Calculated properties

## PbCd$_{3}$Se$_{3}$Te (#25)
DFT (r2SCAN) results
volume per atom: 33.0 Å3/atom